Simulation summary

r2SCAN run on YScZn2Sn2 (space group P6_3/mmc, hexagonal), 119Sn Mössbauer spectroscopy finished: δIS (Sn, rel. to CaSnO3 or SnO2) = 1.71 mm/s, QS(Sn) = 0.22 mm/s, electric field gradient Vzz at Sn = -2.66 ×10²¹ V/m², EFG asymmetry parameter η at the Sn site = 0.00